First-principles data

[GGA-PBE] Bi3Sb5 [R3m]: conventional cell volume (hexagonal axes, 24 atoms) = 811.7 Å³
[MS-PBEl] BaSrS₂O₈ [R3̄, no. 148]: conventional cell volume (hexagonal axes) = 555.9 Å³, number of formula units Z = 3
[DFT-LDA] Bi2SeTe2 [R-3m]: conventional cell volume (hexagonal axes) = 458.7 Å³, number of atoms in the cell = 15
[r2SCAN+D3(BJ)] TaPtSe₄ [P2/m, no. 10]: conventional cell volume (Z = 1) = 136.2 Å³, volume per atom = 22.70 Å³
[LAK] AlB2-type VB₂ [P6/mmm, no. 191]: conventional cell volume (Z = 1) = 23.67 Å³
[r2SCAN+SOC] Ti2GaP [R-3m]: conventional cell volume (hexagonal axes) = 196.2 Å³, number of atoms in the cell = 12
[r²SCAN] K₂SnBi [Pbcm, no. 57]: conventional cell volume = 597.8 Å³, number of formula units Z = 4, volume per atom = 37.36 Å³
[r2SCAN+rVV10] B₂C₁₈O₄F₁₂ [P2₁/c, no. 14]: conventional cell volume = 781.9 Å³, number of formula units Z = 2, volume per atom = 10.86 Å³
[GGA-PBEsol] SnCo₃Ge₂ [P6/mmm, no. 191]: conventional cell volume (6 atoms) = 85.27 Å³
[MACE-MPA-0 (machine-learned potential)] Ta₂WSiC₄ [P3m1, no. 156]: conventional cell volume = 102.4 Å³, number of atoms in the cell = 8
[r²SCAN] Cd4Hg4SSeTe6 [Pmm2]: conventional cell volume = 532.9 Å³, number of formula units Z = 1, volume per atom = 33.30 Å³
[GGA-PBEsol] CdHgZn₂Te₄ [P3m1, no. 156]: conventional cell volume = 247.4 Å³, number of formula units Z = 1